At the r²SCAN+rVV10 level, Hg3BeTe4 [I-42m] shows a bulk modulus of 47 GPa.
At the PBEsol level, Sc4STe5 [C2/m] shows a bulk modulus of 41 GPa.